{"compound": "Al2AsBi", "space_group": "R3m, #160", "method": "DFT-PBEsol", "volume of the conventional unit cell (hexagonal axes, 24 atoms) [Å³]": 651.9}
{"compound": "LaPdGa3", "space_group": "I-4m2, #119", "method": "PET-MAD-S 1.6 (machine-learned potential)", "unit cell volume [Å³]": 194.4, "number of atoms in the cell": 10}
{"compound": "C16H22Br6F2N2Si", "space_group": "P-1, #2", "method": "SevenNet-l3i5+D3(BJ) (machine-learned potential)", "cell volume V [Å³]": 564.7, "number of formula units Z": 1}
{"compound": "MgCd3Zn2S6", "space_group": "P3m1, #156", "method": "PET-MAD-S 1.6 (machine-learned potential)", "volume of the unit cell (Z = 1) [Å³]": 275.1}
{"compound": "HfZrCoAs", "space_group": "P21/m", "method": "DFT-r2SCAN", "cell volume V [Å³]": 139.2, "number of formula units Z": 2}
{"compound": "LiBe2F5", "space_group": "C2, #5", "method": "r2SCAN+rVV10", "unit-cell volume [Å³]": 166.6, "number of atoms in the cell": 16}
{"compound": "RbNaTcCl6", "space_group": "P-31c, #163", "method": "r2SCAN+rVV10", "volume of the conventional unit cell (18 atoms) [Å³]": 540.7}
{"compound": "NbTiGe", "space_group": "I4/mmm, #139", "method": "HISS", "unit cell volume (Z = 4) [Å³]": 192.6}
{"compound": "Mg2TaPt3", "space_group": "P4/mmm, #123", "method": "DFT-PBEsol", "unit cell volume [Å³]": 93.36, "number of formula units Z": 1, "volume per atom [Å³]": 15.56}
{"compound": "elemental tin (Sn)", "space_group": "Fm-3m, #225", "method": "SevenNet-0 (machine-learned potential)", "unit cell volume (4 atoms) [Å³]": 111.9}
{"compound": "SnWS2", "space_group": "P6_3/mmc, #194", "method": "r2SCAN+rVV10", "cell volume V (8 atoms) [Å³]": 164.4}
{"compound": "Sb2O3", "space_group": "P21/c", "method": "PET-OMat-S+D3(BJ) (machine-learned potential)", "unit cell volume (20 atoms) [Å³]": 320.3}